DFT results

formula, space group, theory, mean electron mass [electron masses]
HoPS, Pnma, r²SCAN, 0.29
SrVSiO5, "C2/c, No. 15", r2SCAN+U, 2.10
Hg(PF6)I, "P1, No. 1", r2SCAN+rVV10, 0.48
Ba2CaV2O8, "R-3m, No. 166", GGA-PBEsol, 1.78